First-principles data

Ti3Si5C8 (space group P3m1), +2% biaxial strain in the (11-20) plane
functional: MACE-MPA-0 (machine-learned potential)
volume: 11.8 A^3/atom

rhombohedral LiNbN2 (space group R-3m)
functional: SCAN
net magnetization: 0.00 μB/atom

HfTi2Ni4As4 (space group Pm)
functional: r2SCAN + SOC
remark: The undoped crystal's own electrons and holes change the coefficient by 10 μV/K or more up to 10²⁰ per cm³ at 300 K, up to 10²¹ at 600 K and up to 10²¹ at 900 K, and the second set's often at heavier doping and lower temperature too. Those values, of which some even have their sign reversed, hang on the overlap, and on giving electrons and holes the same relaxation time. r2SCAN can close a real gap. HSE06 gives these bands no gap
intrinsic carrier conc. (T = 300 K): 3.3e+20 cm⁻³
intrinsic carrier conc. (T = 600 K): 5.8e+20 cm⁻³
intrinsic carrier conc. (T = 900 K): 9.2e+20 cm⁻³

monoclinic MgCrSi2O6 (space group P21/c)
functional: HSE
max. abs. magnetic moment per Cr atom (within atomic spheres): 3.15 Bohr magnetons